Calculated properties

| compound | method | remark | result |
|---|---|---|---|
| 1L SnS contacted by TiN(110) | r2SCAN+rVV10 | the sheet didn't stay whole | Wad (unrelaxed) 3.578 J m⁻²; contact work function 3.046 eV; vacuum level shift on adding the 2D layer 1.935 eV |
| 1L WSe2 contacted by Zn(0001) | r2SCAN+rVV10 | - | Wad (unrelaxed) 0.417 J m⁻²; monolayer–substrate separation 3.30 angstrom; contact work function 4.29 eV; vacuum level shift on adding the 2D layer -0.0303 eV |
| 1L HfS2 contacted by TiN(100) | r2SCAN+rVV10 | - | Wad (unrelaxed) 0.944 J m⁻²; monolayer–substrate separation 2.786 angstrom; contact work function 2.884 eV; vacuum level shift on adding the 2D layer 2.154 eV |
| 1L α-In2Se3 (octahedral In down) contacted by Cu(100) | r2SCAN+rVV10 | the sheet didn't stay whole | Wad (unrelaxed) 1.62 J m⁻²; monolayer–substrate separation 2.07 angstrom; contact work function 4.66 eV; vacuum level shift on adding the 2D layer -0.719 eV |
| monolayer phosphorene on Cu(111) | r2SCAN+rVV10 | - | Wad (unrelaxed) 1.46 J m⁻²; monolayer–substrate separation 2.17 angstrom; contact work function 4.95 eV; vacuum level shift on adding the 2D layer -0.317 eV |
| 1L phosphorene contacted by Ag(110) | r2SCAN+rVV10 | - | Wad (unrelaxed) 0.969 J m⁻²; monolayer–substrate separation 2.479 angstrom; contact work function 4.181 eV; vacuum level shift on adding the 2D layer 0.254 eV |
| 1L MoTe2 contacted by Pt(100) | r2SCAN+rVV10 | - | Wad (unrelaxed) 1.69 J m⁻²; monolayer–substrate separation 2.38 angstrom; contact work function 5.81 eV; vacuum level shift on adding the 2D layer -1.39 eV |
| 1L MoSi2N4 contacted by WSi2(110) | r2SCAN+rVV10 | - | Wad (unrelaxed) 0.392 J m⁻²; monolayer–substrate separation 3.509 angstrom; contact work function 4.335 eV; vacuum level shift on adding the 2D layer -0.437 eV |
| 1L MoSSe (S side down) contacted by Ti(11-20) | r2SCAN+rVV10 | the sheet didn't stay whole | Wad (unrelaxed) 4.814 J m⁻²; monolayer–substrate separation 1.418 angstrom; contact work function 3.330 eV; vacuum level shift on adding the 2D layer 1.299 eV |
| 1L MoSSe (S side down) contacted by Mo(110) | r2SCAN+rVV10 | - | Wad (unrelaxed) 1.992 J m⁻²; monolayer–substrate separation 2.21 angstrom; contact work function 4.675 eV; vacuum level shift on adding the 2D layer -0.425 eV |
| 1L WSe2 contacted by Re(10-10) | r2SCAN+rVV10 | - | Wad (unrelaxed) 1.32 J m⁻²; monolayer–substrate separation 2.43 angstrom; contact work function 4.85 eV; vacuum level shift on adding the 2D layer -0.639 eV |
| 1L SnO contacted by Mo(111) | r2SCAN+rVV10 | - | Wad (unrelaxed) 1.607 J m⁻²; monolayer–substrate separation 2.154 angstrom; contact work function 4.033 eV; vacuum level shift on adding the 2D layer -0.052 eV |